trigonal manganese tin tantalum sulfide (MnSnTaS₆) (space group #156) | r2SCAN+rVV10 | volume of the conventional unit cell: 182.8 Å³ | number of formula units Z: 1